Simulation summary

| Formula | Symmetry | Case | Functional | Remark | Midgap formation energy [eV] |
|---|---|---|---|---|---|
| Ba₂TiO₄ | P2₁/c, No. 14 | O-site vacancy, crystallographic site 4e at (0.33, 0.24, 0.81), synthesis conditions most favoring the defect | r²SCAN with HSE06 band edges | further charges may be stable | -0.97 |
| orthorhombic AgGaS₂ | - | S antisite on the Ga site, growth conditions most conducive to defect formation | r²SCAN with HSE06 band edges | - | 2.09 |